Simulation summary

Within r2SCANh, AgScS2 (space group R3m) is found to have a total magnetic moment of 0.00 μB per formula unit.
AgBI4 (space group I-4) was studied in r2SCAN, where its total magnetic moment equals 0.00 μB per formula unit.